Simulation summary

With r2SCAN, we obtain for HfPd2Al5 in I4/mmm an exothermicity of the reaction with Mg(s) of 0.13 eV per Mg atom and a first-step mass gain due to Mg uptake of 11.5 %.